We ran DFT-PBEsol on BaMgLaBiO5 (space group Imm2) and found that its unit-cell volume is 269.1 Å³ and its number of formula units Z is 2.